Q: What does r²SCAN, harmonic, at constant volume give for AgAl$_{3}$As$_{2}$Te$_{2}$ (P$\bar{4}$m2)?
A: The harmonic heat capacity C$_{V}$ at 298 K (r2SCAN) is 182.4 J/(mol K).